r²SCAN+rVV10 gives monoclinic CsRbVSe$_3$ (C2/m) a formation enthalpy of -1.26 eV atom⁻¹.